First-principles data

* trigonal RaMgBiH (P3m1): PBEsol unit cell volume (4 atoms) 108.6 Å³, volume per atom 27.16 Å³
* trigonal Eu3STe2 (P-3m1): PBE (remark: doubtful) volume of the unit cell 188.0 Å³, number of formula units Z 1
* orthorhombic MnCoPtNi5 (Immm): PBEsol cell volume (Z = 4) 362.4 Å³
* rhombohedral Ti3Nb2CN4 (R3m): PET-OMAD-S (machine-learned potential) cell volume V (hexagonal axes) 297.0 Å³, number of formula units Z 3
* Y2Mg4C3Se (R-3m): r2SCAN unit cell volume (hexagonal axes, 30 atoms) 545.4 Å³
* tetragonal BaIr2B2 (I4/mmm): PBEsol volume of the conventional unit cell 172.8 Å³, number of atoms in the cell 10, volume per atom 17.28 Å³
* orthorhombic WO2 (Fddd): SOGGA11 volume of the conventional unit cell 261.2 Å³, number of atoms in the cell 24
* HfTaCN (P63mc): r2SCAN conventional cell volume 90.96 Å³, number of formula units Z 2